Computed values

With MEAM (force field), we obtain for TiNi2 in Immm (remark: doubtful: it relaxed to a cell whose proportions differ from the given one's by over 8%) a modulus of rigidity (Hill average) of 58.81 GPa, an isotropic Young's modulus in the Voigt–Reuss–Hill (VRH) scheme of 154.3 GPa and a ν (Hill average) of 0.312.

With r²SCAN, we obtain for UPdGe in P-62m a V/N of 20.1 Å³ per atom.